First-principles data

DFT (r2SCAN) predicts that intermetallic CaNi2Ga (space group R-3m) has a Ni–Ga nearest-neighbor distance of 2.39 angstrom and a Ca–Ni nearest-neighbor distance of 2.76 angstrom.

r2SCAN+rVV10 predicts that C13H11N3O5 (space group P21) has a shortest C–C distance of 1.37 angstrom.